* amorphous IGZO (Zn:In:Ga = 63:24:13): r²SCAN with HSE06's shift (remark: a learned potential made the glass) n (λ = 633 nm) 2.090
* amorphous Ga-Mg-In-Sn-O (cation ratio Ga:Mg:In:Sn = 37:29:28:6): r²SCAN with HSE06's shift (remark: a learned potential made the glass) n (λ = 633 nm) 1.925
* amorphous IGO (Ga:In = 52:48): r²SCAN with HSE06's shift (remark: a learned potential made the glass) n (λ = 633 nm) 2.005
* amorphous In-Sn-Si-O (cation ratio In:Sn:Si = 59:24:17): r²SCAN with HSE06's shift (remark: a learned potential made the glass) n (λ = 633 nm) 1.997
* amorphous IGTO (In:Sn:Ga = 51:36:13): r²SCAN with HSE06's shift (remark: a learned potential made the glass) n (λ = 633 nm) 2.075
* amorphous Zn73Mg20In7 oxide: r²SCAN with HSE06's shift (remark: a learned potential made the glass) n (λ = 633 nm) 1.997
* amorphous SiC0.818 (2.680 g/cm3): r²SCAN with HSE06's shift (remark: a learned potential made the glass; this method failed a lab check: refractive index) n (λ = 633 nm) 3.172
* amorphous In44Sn29Zn21W6 oxide: r²SCAN with HSE06's shift (remark: a learned potential made the glass) n (λ = 633 nm) 2.101
* amorphous Sn71Ga29 oxide: r²SCAN with HSE06's shift (remark: a learned potential made the glass) n (λ = 633 nm) 2.031
* amorphous In40Ga32Sn28 oxide: r²SCAN with HSE06's shift (remark: a learned potential made the glass) n (λ = 633 nm) 2.044
* amorphous In-Zn-Al-O (cation ratio In:Zn:Al = 62:24:14): r²SCAN with HSE06's shift (remark: a learned potential made the glass) n (λ = 633 nm) 2.063
* amorphous SiC0.339N0.446 (2.555 g/cm3): r²SCAN with HSE06's shift (remark: a learned potential made the glass; this method failed a lab check: refractive index) n (λ = 633 nm) 3.084
* amorphous Zn-Ge-Sn-In-O (cation ratio Zn:Ge:Sn:In = 54:20:18:8): r²SCAN with HSE06's shift (remark: a learned potential made the glass) n (λ = 633 nm) 1.992
* amorphous N29H27C23Si21 at 2.923 g/cm³: r²SCAN with HSE06's shift (remark: a learned potential made the glass; this method failed a lab check: refractive index) n (λ = 633 nm) 2.237
* amorphous Ge/Mg-doped In2O3 (10 cation % Ge and 9 cation % Mg): r²SCAN with HSE06's shift (remark: a learned potential made the glass) n (λ = 633 nm) 2.073
* amorphous SiB0.13N0.319 (2.233 g/cm3): r²SCAN with HSE06's shift (remark: a learned potential made the glass; this method failed a lab check: refractive index) n (λ = 633 nm) 3.554